Calculated properties

PET-MAD-S 1.6 (machine-learned potential) gives Mo$_{3}$Ru$_{3}$Ga$_{2}$ intermetallic (space group R3m, no. 160) a unit-cell volume (hexagonal axes) of 347.1 Å³, a number of formula units Z of 3 and a volume per atom of 14.46 Å³.